Calculated properties

* tetragonal Hf2NiRu (space group P4/mmm, No. 123): r2SCAN meta-GGA spectral position of the reflectivity minimum 420 nm, reflectance at the dip 41 %
* tetragonal SrAu2Sn2 (space group P4/nmm, No. 129): r2SCAN meta-GGA spectral position of the reflectivity minimum 460 nm, reflectance at the dip 47 %
* LaGaSn (space group Cc): r2SCAN meta-GGA spectral position of the reflectivity minimum 690 nm, reflectance at the dip 49 %
* La4Rh7As6 (space group Im-3m): r2SCAN meta-GGA spectral position of the reflectivity minimum 460 nm, reflectance at the dip 36 %
* orthorhombic Ti2MoSi6 (space group C222, No. 21): r2SCAN meta-GGA spectral position of the reflectivity minimum 660 nm, reflectance at the dip 44 %
* Sc2AuAl2 (space group P4/mbm): r2SCAN meta-GGA spectral position of the reflectivity minimum 610 nm, reflectance at the dip 46 %
* hexagonal Sc2Mg3Al3 (space group P-6m2, No. 187): r2SCAN meta-GGA spectral position of the reflectivity minimum 420 nm, reflectance at the dip 50 %
* hexagonal Ca3MgAl3Ge2 (space group P-62m, No. 189): r2SCAN meta-GGA spectral position of the reflectivity minimum 480 nm, reflectance at the dip 56 %
* trigonal CsV2WO8 (space group P-3m1, No. 164): r²SCAN+U spectral position of the reflectivity minimum 600 nm, reflectance at the dip 5 %
* Ca2YMg9 (space group R-3m): r2SCAN meta-GGA spectral position of the reflectivity minimum 620 nm, reflectance at the dip 64 %
* tetragonal Sc4RuRh (space group P4/mmm, No. 123): r2SCAN meta-GGA spectral position of the reflectivity minimum 460 nm, reflectance at the dip 38 %
* tetragonal La9Ru4In5 (space group I4/mmm, No. 139): r2SCAN meta-GGA spectral position of the reflectivity minimum 630 nm, reflectance at the dip 48 %
* ScZrRhPd (space group F-43m): r2SCAN meta-GGA spectral position of the reflectivity minimum 460 nm, reflectance at the dip 28 %
* orthorhombic RbLuCuTe3 (space group Cmcm, No. 63): r²SCAN+rVV10 spectral position of the reflectivity minimum 680 nm, reflectance at the dip 12 %
* monoclinic Nb2V4Si3C3 (space group C2/c, No. 15): r2SCAN meta-GGA spectral position of the reflectivity minimum 430 nm, reflectance at the dip 42 %